First-principles data

SrPa2O6 (P-3m1, #164)
functional: DFT-HSE06
net moment per formula unit: 0.00 μB

MnBO3 (Pnma, #62)
functional: r2SCAN+U
net moment per formula unit: 4.0 μB

In4Se5 (Pm, #6)
functional: DFT-r2SCAN
net moment per formula unit: 0.00 μB

Li2Y2Ge3 (Cmcm, #63)
functional: DFT-r2SCAN
net moment per formula unit: 0.00 μB

Y3As2Te (I4/mmm, #139)
functional: DFT-r2SCAN
net moment per formula unit: 0.00 μB

Sr3FeMoO7 (I4mm, #107)
functional: DFT-r2SCAN
net moment per formula unit: 0.00 μB

WO3 (I41md, #109)
functional: r2SCAN+U
net moment per formula unit: 0.00 μB

BaPt5Si12 (C2/m, #12)
functional: DFT-r2SCAN
net moment per formula unit: 0.00 μB

BeAlB3O7 (C2221, #20)
functional: DFT-HSE06
net moment per formula unit: 0.00 μB

C8H24Cl6N2Re (Fm-3m, #225)
functional: r2SCAN+rVV10
net moment per formula unit: 3.00 μB

Na4Pt6Ga7 (Im-3m, #229)
functional: DFT-r2SCAN
net moment per formula unit: 0.00 μB

HfMnRuRh (F-43m, #216)
functional: DFT-r2SCAN
remark: other calculations of this phase find no net moment
net moment per formula unit: 4.32 μB

PTeI (P3m1)
functional: optB86b-vdW
net moment per formula unit: 0.00 μB

ZrMoO4 (I41/amd, #141)
functional: TM
net moment per formula unit: 2.00 μB

GeF4 (Cmce)
functional: DFT-r2SCAN
net moment per formula unit: 0.00 μB

ScNiRh (Imma, #74)
functional: DFT-r2SCAN
net moment per formula unit: 0.00 μB

LiCu3Fe4O12 (Im-3, #204)
functional: DFT-r2SCAN
net moment per formula unit: 12.22 μB

Ba7AuSb2O2 (I4/mmm, #139)
functional: r2SCAN+rVV10
net moment per formula unit: 0.00 μB

SnMoO4F2 (P-1)
functional: r2SCAN+rVV10
net moment per formula unit: 0.00 μB

CsTiBr3 (P63/mmc, #194)
functional: DFT-r2SCAN
net moment per formula unit: 0.00 μB

Ni3Be2Sb2 (R-3m)
functional: DFT-r2SCAN
net moment per formula unit: 0.00 μB

Cs2SrU3Se8 (R3m, #160)
functional: r2SCAN+rVV10
net moment per formula unit: 6.00 μB

RuGa2 (Fddd, #70)
functional: r2SCAN+rVV10
net moment per formula unit: 0.00 μB

Ti3RhCo2 (P4/mmm)
functional: MVS
net moment per formula unit: 2.35 μB

MgSm2IrO6 (P21/c, #14)
functional: DFT-PBEsol
remark: doubtful; another spin order may be lower
net moment per formula unit: 9.0 μB

Gd2Ni (I4/mcm, #140)
functional: DFT-r2SCAN
net moment per formula unit: 15.73 μB

Fe3GaSi2 (P6/mmm, #191)
functional: DFT-r2SCAN
net moment per formula unit: 0.00 μB

Sn2VF6 (P-3m1)
functional: r2SCAN+U
net moment per formula unit: 0.00 μB

AgNO3 (P-421m, #113)
functional: r2SCAN+rVV10
net moment per formula unit: 0.00 μB

Sr3Ta2O8 (R-3m, #166)
functional: DFT-HSE06
net moment per formula unit: 0.00 μB

HgZn2PuO6 (P1, #1)
functional: DFT-r2SCAN
net moment per formula unit: 2.0 μB

Mn2SeS (P-6m2)
functional: DFT-r2SCAN
net moment per formula unit: 0.00 μB